* Hf6NO [R-3], temperature: 300, mass of: O, mass: 100.0: Boltzmann equation in r2SCAN, with O's mass set to 100 (remark: without scattering by electrons; metallic, and in good metals electrons carry most of the heat; the lattice part leaves out scattering by electrons, so may be too high) lattice thermal conductivity along b at 300 K by the Boltzmann equation in r2SCAN, with one element's mass changed 10.49 W/(m K), lattice thermal conductivity along c at 300 K by the Boltzmann equation in r2SCAN, with one element's mass changed 12.75 W/(m K)